Computed values

Calculations on SnCuPd2 [Pmma] with DFT (r2SCAN) yield a distance to the convex hull of 73 meV per atom, a cohesion energy of 4.16 eV atom⁻¹, a DOS at the Fermi level of 0.56 per eV per atom, a Sommerfeld constant without mass enhancement of 5.28 mJ/(mol K²), a crystal density of 10.66 g/cc and a formation energy with SOC of -0.319 eV atom⁻¹. Experiment gives SnCuPd2 (cabriite, Pmmm) a density of 11.1 g/cm³.
With PET-OMat, harmonic, on a structure that the potential relaxed and DFT didn't, we obtain for MoYb2N4 [Pnma] a MLIP ratio of the top to the bottom of the first phonon gap (1 if gapless) of 1.08, a vibrational zero-point energy calculated with a machine learning force field of 65.8 meV per atom and a vibrational entropy at 298 K from a machine-learning potential of 149.8 J/(mol K).
With DFT (r2SCAN), we obtain for AlZnRuNi [Pmmm] a distance to the convex hull of 48 meV per atom, a cohesion energy of 4.45 eV atom⁻¹, a DOS at the Fermi level of 0.42 per eV per atom, a Sommerfeld constant without mass enhancement of 4.00 mJ/(mol K²) and a crystal density of 8.35 g/cc.
Calculations on Sc6SiAs2S3 [C2/m] with DFT (r2SCAN) yield a distance to the convex hull of 18 meV per atom, a cohesion energy of 5.36 eV atom⁻¹, a DOS at the Fermi level of 0.29 per eV per atom, a Sommerfeld constant without mass enhancement of 8.2 mJ/(mol K²) and a crystal density of 3.92 g/cc.